Simulation summary

With GGA-PBE, we obtain for tetragonal CaPtAl₆ [P4/mmm] a unit cell volume (8 atoms) of 157.1 Å³ and a volume per atom of 19.64 Å³. Calculations on rhombohedral Sc₂SnO [R3̄m] with r²SCAN yield a unit cell volume (hexagonal axes, 12 atoms) of 201.4 Å³. With SevenNet-l3i5 (machine-learned potential), we obtain for tetragonal SrAuSn [P4/nmm] a cell volume (6 atoms) of 175.6 Å³. Calculations on cubic TaRhCu₄ [F4̄3m] with optB88-vdW yield a unit cell volume of 309.0 Å³ and a number of formula units Z of 4. Calculations on monoclinic RbPuTiBr₆ [C2/c] with r2SCAN+U yield a conventional cell volume of 1385 Å³ and a number of atoms in the cell of 36. With r²SCAN, we obtain for monoclinic CaTi₂Nb₄N₁₀ [P2₁/m] a unit-cell volume of 409.4 Å³ and a number of formula units Z of 2. With r²SCAN, we obtain for LiGaI3 [P21/m] a unit-cell volume (20 atoms) of 706.0 Å³ and a volume per atom of 35.30 Å³. Calculations on rhombohedral elemental bismuth [R3̄m] with GGA-PBE yield a cell volume V (hexagonal axes) of 221.2 Å³ and a number of atoms in the cell of 6. With HSE06+D3(BJ), we obtain for monoclinic Bi₂SbAsSe₂Te₄ [Pm] a unit cell volume of 286.5 Å³, a number of formula units Z of 1 and a volume per atom of 28.65 Å³. Calculations on orthorhombic Y₂Ir₂Zn [Immm] with r²SCAN yield a cell volume V (10 atoms) of 199.7 Å³. Calculations on tetragonal FeF₂ (ferrous fluoride) [P4₂/mnm] with GGA-PBEsol (remark: not the ground state) yield a unit-cell volume (Z = 2) of 70.40 Å³ and a volume per atom of 11.73 Å³. With r²SCAN, we obtain for orthorhombic Ni₅AlP₂ [Immm] a unit-cell volume (16 atoms) of 187.7 Å³. With r2SCAN+rVV10, we obtain for triclinic Ag₁₆CuIn₁₅Te₂₄Se₈ [P1] a unit-cell volume of 2014 Å³ and a number of formula units Z of 1. Calculations on LiVCl4 [P2/c] with r2SCAN+rVV10 yield a volume of the unit cell of 251.0 Å³ and a number of atoms in the cell of 12. Calculations on monoclinic CsAlTeS [Cc] with HSEsol yield a cell volume V of 572.3 Å³ and a number of atoms in the cell of 16. Calculations on monoclinic La₂Rh₂Ga₃ [C2/m] with r²SCAN yield a volume of the conventional unit cell of 287.3 Å³, a number of atoms in the cell of 14 and a volume per atom of 20.52 Å³. With DFT-LDA, we obtain for Hg4Se3S [P-43m] a cell volume (8 atoms) of 213.4 Å³. Calculations on rhombohedral SnZrCl₆ [R3̄] with AM05 yield a cell volume (hexagonal axes) of 698.4 Å³ and a number of atoms in the cell of 24. Calculations on orthorhombic In₄GaP₂As₃ [Imm2] with PET-MAD-S 1.6 (machine-learned potential) yield a cell volume V of 523.8 Å³ and a number of formula units Z of 2. With r²SCAN, we obtain for monoclinic CaNb₂O₃(PO₄)₂ [C2/c] a conventional cell volume (64 atoms) of 843.5 Å³. Calculations on hexagonal ZnS (zinc(II) sulfide) [P6₃mc] with r²SCAN yield a volume of the conventional unit cell of 626.2 Å³, a number of formula units Z of 16 and a volume per atom of 19.57 Å³. With HSE, we obtain for tetragonal Ba₂Ca₂InGa₃Al₄ [I4mm] a unit cell volume of 634.1 Å³ and a number of formula units Z of 2. Calculations on monoclinic ZrW₂MoC₄ [C2/m] with r²SCAN yield a volume of the conventional unit cell (Z = 2) of 176.3 Å³ and a volume per atom of 11.02 Å³. With r²SCAN, we obtain for tetragonal CuHg₂InS₄ [I4̄2m] a cell volume V (16 atoms) of 376.3 Å³. With MACE-MPA-0 (machine-learned potential), we obtain for tetragonal ZrInTe [I4/mmm] a unit-cell volume of 292.9 Å³ and a number of atoms in the cell of 12. With r²SCAN, we obtain for orthorhombic Cd₂SSe [Pmmn] a unit cell volume of 173.5 Å³, a number of formula units Z of 2 and a volume per atom of 21.69 Å³. With GGA-PBEsol, we obtain for cubic Sr(NO₃)₂ (strontium dinitrate) [Pa3̄] a unit cell volume (Z = 4) of 465.1 Å³. With r²SCAN, we obtain for SrCO3 [P21/m] a cell volume of 133.2 Å³ and a number of formula units Z of 2. Calculations on rutile platinum(IV) oxide with r²SCAN yield a volume of the unit cell of 65.34 Å³ and a number of atoms in the cell of 6. Calculations on rhombohedral LuGaO₃ [R3c] with r²SCAN yield a cell volume V (hexagonal axes, Z = 6) of 334.6 Å³ and a volume per atom of 11.15 Å³. Calculations on cubic HgAl₂ [Fm3̄m] with DFT-LDA yield a volume of the conventional unit cell (Z = 4) of 238.2 Å³. With GGA-PBE, we obtain for hexagonal SnC (tin monocarbide) [P6₃mc] a volume of the unit cell (Z = 6) of 197.3 Å³ and a volume per atom of 16.44 Å³.